Task: estimate the DFT-r2SCAN result for the 197Au Mössbauer spectrum of Heusler LaAu2In (Fm-3m).
Answer: quadrupole splitting ΔEQ of Au 0.00 mm/s